First-principles data

Within r2SCAN, HfRh2Sn2 (space group Pmmn) is found to have a principal component of the electric field gradient at the hafnium site of -16.9 ×10²¹ V/m², an EFG asymmetry parameter η at the Hf site of 0.71, a modulus of the hafnium nuclear quadrupole coupling e²Qq/h of 1375 MHz and a highest ν_NQR(Hf) of 279 MHz.
Within r2SCAN, phosphorus dissolved at low concentration in D019 Mn3Sn (remark: it replaces Mn; with a chemical potential of 0.0 eV for the replaced atom) is found to have a ΔH_sol (elemental solute reference) of -0.19 eV.
Within r²SCAN with HSE06 band edges, a Ti-on-Nb substitution (TiNb) in Ba2TmNbO6 (space group No. 225) is found to have a zero-phonon transition energy for electron capture by the q = 0 defect of 3.57 eV, a Franck–Condon shift for electron capture at charge 0 of 1.19 eV, a mean phonon energy of the q → q − 1 electron-capture transition with q = 0 of 54 meV, a lower bound on the electron–phonon coupling strength (Huang–Rhys S) for electron capture at defect charge 0 of 22.1, a classical barrier for electron capture by multiphonon emission at a center of charge 0 of 1.20 eV and an emission peak energy for radiative electron capture in charge state 0 of 2.38 eV.
KAuSe2 (space group No. 127) (T = 300 K) was studied in r²SCAN+rVV10, where its 100 × F_cubic/F_harmonic at classical thermal displacements equals 20, its four-phonon share of heat-carrying phonon scattering in per cent equals 13 and its coherences' conductivity κC as a percentage of total lattice thermal conductivity equals 2.